DFT results

| Formula | Space group | Method | Result |
|---|---|---|---|
| Rh | Fm-3m | PBE | unit cell volume 56.58 Å³; number of atoms in the cell 4 |
| Co4SbTe3 | #194 | r2SCAN | unit cell volume 296.2 Å³; number of atoms in the cell 16; volume per atom 18.51 Å³ |
| Ra2As2O7 | #2 | r2SCAN | unit cell volume 780.6 Å³; number of atoms in the cell 44 |
| Ta6Cu3Ag | #38 | r2SCAN | unit cell volume (20 atoms) 321.3 Å³ |
| ZrTa6W | #200 | EAM (force field) | unit cell volume (Z = 1) 151.1 Å³ |
| Pb2Nb2O3(SeO3)4 | #15 | SCAN | unit cell volume (Z = 4) 1438 Å³ |
| Rb2Li3Cl5 | #71 | r2SCAN | unit cell volume 496.2 Å³; number of atoms in the cell 20 |
| chromia | #167 | r2SCAN | unit cell volume (hexagonal axes, 30 atoms) 290.5 Å³ |
| BaGaSnH | #156 | LAK | unit cell volume 103.1 Å³; number of formula units Z 1 |
| Ta3Nb4Ni6 | #166 | r2SCAN | unit cell volume (hexagonal axes, Z = 3) 556.9 Å³ |
| Li3In3Sn5 | #160 | r²SCAN+rVV10 | unit cell volume (hexagonal axes) 888.7 Å³; number of atoms in the cell 33; volume per atom 26.93 Å³ |
| Na3As-type sodium phosphide | - | TPSSh | unit cell volume (Z = 2) 188.4 Å³; volume per atom 23.55 Å³ |
| carbon disulfide | #136 | r²SCAN+D3(BJ) | unit cell volume 161.6 Å³; number of formula units Z 2 |
| TaPI | #156 | PBE+D3(BJ) | unit cell volume (Z = 4) 266.4 Å³ |
| In2PSb | #160 | PBEsol | unit cell volume (hexagonal axes) 715.8 Å³; number of atoms in the cell 24; volume per atom 29.83 Å³ |
| NaAg3S2 | #227 | MACE-MPA-0 (machine-learned potential) | unit cell volume (Z = 16) 1945 Å³ |